β-zirconium [#229] by PBEsol+SOC => unit cell volume 43.62 Å³, number of atoms in the cell 2
CuSeO3 (copper selenite) [#11] by r2SCAN+U+rVV10 => volume of the conventional unit cell 137.0 Å³, number of formula units Z 2
GeS2 (germanium disulfide) [#165] by r2SCAN+D4 => conventional cell volume 877.0 Å³, number of atoms in the cell 42
Cr (chromium) [#229] by PET-OMat-S (machine-learned potential) => volume of the conventional unit cell (2 atoms) 23.15 Å³, volume per atom 11.57 Å³
CsCdBr3 [Pm-3m] by DFT (PBE) => unit cell volume (5 atoms) 176.8 Å³
Fe7Ir6Sb7 [R3] by r2SCAN meta-GGA => unit-cell volume (hexagonal axes, 60 atoms) 1130 Å³
Cs2Sr2PAs [#99] by LAK => volume of the unit cell 244.9 Å³, number of formula units Z 1
YCoAl2 [#63] by DFT (PBEsol) => conventional cell volume (Z = 4) 275.2 Å³
Mo2ZrS4Te2 [#164] by r2SCAN+rVV10 => conventional cell volume 196.2 Å³, number of formula units Z 1, volume per atom 21.80 Å³
C12H24MnN6O2S4 [P21/c] by MACE-MPA-0+D3(BJ) (machine-learned potential) => unit-cell volume (Z = 2) 1146 Å³, volume per atom 11.70 Å³
Zn3SSeTe [#44] by r2SCAN meta-GGA => conventional cell volume (12 atoms) 281.5 Å³, volume per atom 23.46 Å³
wurtzite cadmium telluride [#186] by PET-OMAD-S+D3(BJ) (machine-learned potential) => unit cell volume (Z = 2) 131.9 Å³
La2Pd6Si [#166] by r2SCAN meta-GGA => unit cell volume (hexagonal axes) 504.6 Å³, number of atoms in the cell 27, volume per atom 18.69 Å³
Ti3B4 [#71] by r2SCAN meta-GGA => volume of the conventional unit cell (14 atoms) 135.5 Å³, volume per atom 9.680 Å³
SrIBrF [#139] by r2SCAN meta-GGA => unit-cell volume 524.3 Å³, number of formula units Z 4
Li3SbS4 (lithium thioantimonate) [#121] by SevenNet-l3i5 (machine-learned potential) => cell volume (Z = 2) 359.6 Å³, volume per atom 22.48 Å³